Computed values

r2SCAN gives Ir2Ni (space group C2/m, no. 12) an elastic constant C46 of 30.3 GPa.

r2SCANh, of the electrons alone, at long wavelengths predicts that TiPoO4 (space group P2/c, no. 13) has a linear birefringence of 0.167 and a refr. index of 2.578.

r2SCAN gives Y8C3O (space group R-3m) a ħω_p,a of 3.1 eV and an ω_p (E ∥ c) of 1.6 eV.

HSE12 predicts that CIN (space group R3m, no. 160) has a calculated E_g (direct) of 6.241 eV.